Calculated properties

InNbO4 (P2/c) by AM05 → volume of the unit cell 145.0 Å³, number of atoms in the cell 12, volume per atom 12.08 Å³
WPd2Au (R-3m) by DFT-r2SCAN → unit-cell volume (hexagonal axes) 188.8 Å³, number of formula units Z 3
CuHg2AlSe4 (I-42m) by DFT-PBEsol → unit cell volume (16 atoms) 396.8 Å³
PbFeO2 (Imma) by r²SCAN+U → unit cell volume 246.6 Å³, number of formula units Z 4
FrLuS2 (P6_3/mmc) by SCAN+rVV10 → cell volume (Z = 2) 222.6 Å³, volume per atom 27.82 Å³
PbSiCl6 (Fm-3m) by PET-MAD-S 1.6 (machine-learned potential) → unit-cell volume (32 atoms) 1048 Å³
TaMoCN (P3m1) by SevenNet-l3i5 (machine-learned potential) → volume of the unit cell 44.30 Å³, number of formula units Z 1
La3Cu2Sn3 (Cmcm) by DFT-r2SCAN → conventional cell volume 832.0 Å³, number of atoms in the cell 32
KCuMnS2 (I-4m2) by DFT-r2SCAN → volume of the conventional unit cell 203.7 Å³, number of formula units Z 2
Nb6HgAl (P4/nmm) by DFT-r2SCAN → volume of the conventional unit cell 882.2 Å³, number of formula units Z 6, volume per atom 18.38 Å³
Li4Pm3TmTe8 (R-3m) by r²SCAN+rVV10 → unit cell volume (hexagonal axes, Z = 3) 1403 Å³
Pb2CdTe3 (Immm) by vdW-DF-C09 → unit cell volume (12 atoms) 381.5 Å³